First-principles data

Q: What does r2SCAN with HSE06 band edges give for a V_Mg center in Mg6SSe5 (space group C2/m) (8j site at (0.24, 0.34, 0.75), most favorable growth conditions for the defect)?
A: The defect formation energy of the +2 charge state for E_F at the valence band edge is 0.97 eV, the defect formation energy of the 0 charge state for E_F at the valence band edge is 2.09 eV, the defect formation energy of the -1 charge state for E_F at the valence band edge is 2.36 eV and the defect formation energy of the -2 charge state for E_F at the valence band edge is 3.01 eV.

Q: What does r2SCAN+rVV10 with HSE06 band edges give for As on Se's site in γ-GaSe (space group R3m) (site 3a at 0 0 0.48, in the growth that favours it most)?
A: The defect formation energy of the 0 charge state for E_F at the valence band edge is 1.30 eV and the defect formation energy of the -1 charge state for E_F at the valence band edge is 1.36 eV.

Q: What does r2SCAN+rVV10 with HSE06 band edges give for a Se_S center in MoSSe (space group P-3m1) (under the most favorable growth conditions for the defect)?
A: The defect formation energy of the 0 charge state for E_F at the valence band edge is -0.05 eV.